| compound | symmetry | case | theory | remark | result |
|---|---|---|---|---|---|
| C9H9Cl3 | P-1, No. 2 | - | r2SCAN+rVV10 | - | bulk/shear modulus ratio 2.56; longitudinal wave speed cL 3.46 km s⁻¹; shear-wave speed cs 1.75 km s⁻¹; Debye-averaged speed of sound 1.96 km s⁻¹; θ_Debye 267 K; lower limit of lattice thermal conductivity 0.81 W/mK |
| BrI2Sc | C2/m, No. 12 | - | r2SCAN+D3(BJ) | - | lowest zone-center optical phonon frequency (negative if imaginary) 33.44 cm-1 |
| MnS6Sc3 | R3, No. 146 | - | r2SCAN meta-GGA | - | site-projected magnetic moment of Mn 3.81 μB |
| NO14TaW3 | C2, No. 5 | - | r2SCAN+U | - | atomic volume 15 Å³/atom |
| Na2TcF7 | C2/c | - | r2SCAN meta-GGA | - | maximum integrated spin magnetization within an atomic sphere 1.15 μB |
| Cd2LaO2PuSb2 | P4mm, No. 99 | - | r2SCAN meta-GGA | - | electric field gradient Vzz at O -0.39 ×10²¹ V/m²; EFG asymmetry parameter η at the O site 0.50; magnitude of e²qQ/h at the O site 0.239 MHz; highest O NQR frequency 0.069 MHz |
| YSiF | P4/nmm | - | r2SCAN meta-GGA | - | magnetic moment per atom 0.0 μB per atom |
| Fe3Ir | Fm-3m, No. 225 | (100) surface plane, outermost layer half a layer of Fe, subsurface FeIr | r2SCAN meta-GGA | - | directionally averaged tensile surface stress 2.2 N/m |
| UCm2N4 | Pbam | - | r2SCAN shifted to the HSE06 gap | - | calculated absorption edge offset above Eg 0.48 eV; optical absorption edge at 10 μm⁻¹ (direct transitions only) 3.02 eV; 589 nm absorption coefficient due to k-conserving transitions 0.00 per μm; photovoltaic efficiency limit of a 0.5 μm film from direct optical transitions 6.3 % |
| GeInO3 | P-31m, No. 162 | - | r2SCAN meta-GGA | - | maximum polar-mode LO frequency ωLO 761 cm-1 |
| Au2Ga2HfLa | P-6m2, No. 187 | (11-20) surface plane, 8.9 Å film | DFT (PBEsol) | - | work function 4.3 eV |
| CuGa2SeS3 | P1 | - | r2SCAN meta-GGA | - | site-projected magnetic moment of Cu 0.31 μB; site-projected magnetic moment of Se 0.15 μB |
| Pm-3m ScAl3(100) on C2/m Lu2Si2O7(110) | - | - | r2SCAN+rVV10 with HSE06 band edges | this method failed a lab check: a barrier's change between two metals on one substrate | n-type barrier height 1.48 eV; p-type barrier height 5.24 eV |
| NiP2O6 | C2/c | - | r2SCAN meta-GGA | - | ΔHf -2.1 eV atom⁻¹ |
| NbNi | R-3m, No. 166 | - | r2SCAN meta-GGA | - | g(EF) 0.88 per eV per atom |
| Al3Cu2Pt | P-3m1, No. 164 | - | r2SCAN meta-GGA | - | bulk modulus K 159 GPa |